First-principles data

At the r2SCAN level, Ti2NbP [Cmcm] shows a near-Fermi-level density of states (DOS, window half-width ≈ 0.4 eV) of 0.665 states/eV per atom, a modulus of rigidity (Hill average) of 91.43 GPa, a VRH Young's modulus of 233.1 GPa, a Poisson's ratio (Voigt–Reuss–Hill average) of 0.275, a longitudinal sound speed in the polycrystalline material of 7.089 km/s and a transverse wave speed c_T in a polycrystalline solid of 3.950 km/s.

At the r2SCAN+rVV10 level, Au substituting for Ag in Nb6PtAg [Pm-3] (1 in 4) shows a near-Fermi-level density of states (DOS, window half-width ≈ 0.4 eV) of 1.019 states/eV per atom.

According to rSCAN, HgCu [R-3m] has a near-Fermi-level density of states (DOS, window half-width ≈ 0.4 eV) of 0.250 states/eV per atom.

At the GAM level, As_Ge (next to 1 Si and 3 Sn) in Sn7Ge2Si5 [R3m, no. 160] (1 in 6) shows a near-Fermi-level density of states (DOS, window half-width ≈ 0.4 eV) of 0.190 states/eV per atom.

According to LDA, I substituting for Se (site 2 of 4) in Ta2WSe4Te2 [P3m1] (1 in 16) (remark: doubtful: the cells may differ in a second way, such as a distortion that only some of them made, so their differences needn't come from the stated change) has a near-Fermi-level density of states (DOS, window half-width ≈ 0.4 eV) of 0.467 states/eV per atom.

At the TM level, AgSnSiSe4 [C2, no. 5] shows a near-Fermi-level density of states (DOS, window half-width ≈ 0.4 eV) of 0.354 states/eV per atom.

At the optB88-vdW level, Ir_Ru in Ba3Ru2NiO9 [P-3m1, no. 164] (1 in 4) (remark: not the ground state; doubtful) shows a near-Fermi-level density of states (DOS, window half-width ≈ 0.4 eV) of 0.501 states/eV per atom, a spin polarization around the Fermi energy of -1.44 %, a net spin magnetisation per cell of 9.888 μB and a maximum site-projected spin moment of 1.605 μB.

At the r2SCAN+SOC level, Sn_Mg in Mg3La4 [Cmmm, no. 65] (1 in 12) shows a near-Fermi-level density of states (DOS, window half-width ≈ 0.4 eV) of 1.263 states/eV per atom.

According to TPSS, MnZn6Ga6 [C2/m, no. 12] has a near-Fermi-level density of states (DOS, window half-width ≈ 0.4 eV) of 0.415 states/eV per atom, a spin polarization around the Fermi energy of -24.31 % and a maximum site-projected spin moment of 2.763 μB.

At the WC level, LaNi3Cu [Imma, no. 74] shows a near-Fermi-level density of states (DOS, window half-width ≈ 0.4 eV) of 0.916 states/eV per atom.

At the mTASK level, Ta2NbMo3 [I4/mmm, no. 139] (-0.75% biaxial strain in the (001) plane) shows a near-Fermi-level density of states (DOS, window half-width ≈ 0.4 eV) of 0.660 states/eV per atom.

According to SOGGA, CaIn2Bi [C2/m, no. 12] has a near-Fermi-level density of states (DOS, window half-width ≈ 0.4 eV) of 0.445 states/eV per atom.

At the r2SCAN level, Nb3Co8Pt [P3m1] (at 9 GPa) shows a near-Fermi-level density of states (DOS, window half-width ≈ 0.4 eV) of 1.099 states/eV per atom, a spin polarization around the Fermi energy of -27.42 % and a maximum site-projected spin moment of 1.678 μB.

At the PBEsol level, Ge_i^× in BaGa2Ge2 [Cmcm, no. 63] (30-atom cell) shows a near-Fermi-level density of states (DOS, window half-width ≈ 0.4 eV) of 0.256 states/eV per atom.

According to HSE06, Ti substituting for Nb in Nb2PdAl3 [P63/mmc] (1 in 12) has a near-Fermi-level density of states (DOS, window half-width ≈ 0.4 eV) of 0.322 states/eV per atom.

At the r2SCAN level, PdCu3 [R-3m] shows a near-Fermi-level density of states (DOS, window half-width ≈ 0.4 eV) of 0.344 states/eV per atom.

According to PBEsol, Pb_Al in beta1-Cu3Al (1 in 8) has a near-Fermi-level density of states (DOS, window half-width ≈ 0.4 eV) of 0.277 states/eV per atom.

According to HSE12, La_Y in Mg3Y3PdGa2 [P31m, no. 157] (1 in 9) has a near-Fermi-level density of states (DOS, window half-width ≈ 0.4 eV) of 0.518 states/eV per atom.

According to HSEsol, Ca5Ag2Al [Fmmm, no. 69] has a near-Fermi-level density of states (DOS, window half-width ≈ 0.4 eV) of 0.529 states/eV per atom.

According to r2SCAN, ordered Ba0.5Sr0.5F [C2/m, no. 12] has a near-Fermi-level density of states (DOS, window half-width ≈ 0.4 eV) of 0.327 states/eV per atom.

According to OFR2, Sn2Si2Ge3C [Cmm2, no. 35] has a near-Fermi-level density of states (DOS, window half-width ≈ 0.4 eV) of 0.153 states/eV per atom and a Sn2Si5C–Sn2Ge5C mixing energy (Cmm2 endmembers as reference) of -27.75 meV atom⁻¹.

At the r2SCAN+SOC level, Hf3Si2 [P4/mbm] shows a near-Fermi-level density of states (DOS, window half-width ≈ 0.4 eV) of 0.621 states/eV per atom.

According to AM05, Hf2FeCoAl8 [I4/mmm, no. 139] has a near-Fermi-level density of states (DOS, window half-width ≈ 0.4 eV) of 0.413 states/eV per atom, a spin polarization around the Fermi energy of 3.93 % and a maximum site-projected spin moment of 0.780 μB.

At the MS-B86bl level, Cl_S (site 2 of 4) in VSn2NbS8 [P2/m, no. 10] (1 in 16) shows a near-Fermi-level density of states (DOS, window half-width ≈ 0.4 eV) of 0.117 states/eV per atom, a spin polarization around the Fermi energy of 52.26 %, a net spin magnetisation per cell of 4.998 μB and a maximum site-projected spin moment of 1.747 μB.